Calculated properties

* AsNaS2 (space group P21/c, No. 14): r2SCAN-L unit cell volume 375.0 Å³, number of atoms in the cell 16